Computed values

Calculations on monoclinic Nb₂O₃S₅TiV in No. 8 with PBEsol (remark: another spin order may be lower) yield a net magnetic moment of 1.98 μB per formula unit.
With vdW-DF2, we obtain for tetragonal Hf₃Mn₂Fe intermetallic in No. 123 (remark: other calculations of this phase find no net moment) a net magnetic moment of 0.91 μB per formula unit.
With LDA (VWN), we obtain for hexagonal TiCoGe (titanium cobalt germanide) in No. 189 a net magnetic moment of 0.00 μB per formula unit.
Calculations on tetragonal EuCuCoP₂ (europium copper cobalt phosphide) in No. 119 with r2SCAN (remark: another spin order may be lower) yield a net magnetic moment of 7.65 μB per formula unit.
Calculations on tetragonal BaPd₂In₂ intermetallic in No. 129 with r2SCAN yield a net magnetic moment of 0.00 μB per formula unit.
With r2SCAN+rVV10, we obtain for tetragonal Zr₂TiTe₂ (zirconium titanium telluride) in No. 139 a net magnetic moment of 0.00 μB per formula unit.
Calculations on tetragonal RbMg₂Bi₂ intermetallic in No. 139 with r2SCAN+rVV10 yield a net magnetic moment of 0.00 μB per formula unit.
With r2SCAN, we obtain for tetragonal Ti₄Ta₂Tc₃ intermetallic in No. 107 a net magnetic moment of 0.00 μB per formula unit.
With r2SCAN, we obtain for orthorhombic AlGe₂P in No. 25 a net magnetic moment of 0.00 μB per formula unit.
Calculations on PdAu5Ni4 in Cmmm with HSEsol (remark: another spin order may be lower) yield a net magnetic moment of 4.06 μB per formula unit.
With r2SCAN+U, we obtain for tetragonal CuHgO₂ (copper mercury oxide) in No. 92 a net magnetic moment of 0.00 μB per formula unit.
With r2SCAN, we obtain for ilmenite CdSnO3 in R-3 a net magnetic moment of 0.00 μB per formula unit.
With r2SCAN+rVV10, we obtain for triclinic NiCoMoS₄ (nickel cobalt molybdenum sulfide) in No. 1 a net magnetic moment of 0.26 μB per formula unit.
Calculations on rhombohedral Fe₇Pd intermetallic in No. 166 with HISS (remark: another spin order may be lower) yield a net magnetic moment of 21.76 μB per formula unit.
With r2SCAN+rVV10, we obtain for trigonal CaMn₂Bi₂ intermetallic in No. 164 a net magnetic moment of 0.00 μB per formula unit.
With r2SCAN, we obtain for triclinic F₆O₂Pt in No. 2 a net magnetic moment of 0.00 μB per formula unit.
Calculations on cubic GeIr₂Si in No. 225 with PBE (remark: doubtful) yield a net magnetic moment of 0.00 μB per formula unit.
Calculations on rhombohedral Hf₅Sn₂N₃ (hafnium tin nitride) in No. 166 with r2SCAN yield a net magnetic moment of 0.00 μB per formula unit.
With HSE06, we obtain for tetragonal SrO₂ (strontium oxide) in No. 139 a net magnetic moment of 0.00 μB per formula unit.
Calculations on monoclinic NbMnSe₅ (niobium manganese selenide) in No. 11 with r2SCAN+rVV10 (remark: not the ground state) yield a net magnetic moment of 3.70 μB per formula unit.
With r2SCAN, we obtain for rhombohedral Ba₆RuAu intermetallic in No. 148 a net magnetic moment of 1.06 μB per formula unit.
Calculations on hexagonal PdAuAl intermetallic in No. 189 with r2SCAN+rVV10 yield a net magnetic moment of 0.00 μB per formula unit.
With r2SCAN+U, we obtain for monoclinic Mn₃NbO₈ (manganese niobium oxide) in No. 9 a net magnetic moment of 0.00 μB per formula unit.
With r2SCAN, we obtain for monoclinic AcBO₃ in No. 11 a net magnetic moment of 0.00 μB per formula unit.